DFT results

## Be₃CdHgSe₅ (P2₁)
r2SCAN+rVV10 results
cell volume V: 419.8 Å³
number of formula units Z: 2
volume per atom: 20.99 Å³

## In4Ga2NPSb4 (Pmm2)
hybrid DFT (HSE06) results
cell volume V: 328.2 Å³
number of formula units Z: 1

## ordered Ga₀.₅Al₀.₅P (Pmc2₁)
GFN1-xTB (tight binding) results
cell volume V (8 atoms): 175.4 Å³
volume per atom: 21.92 Å³

## Hg₂GeO₄ (Fddd)
r2SCAN+rVV10 results
cell volume V (Z = 8): 802.5 Å³
volume per atom: 14.33 Å³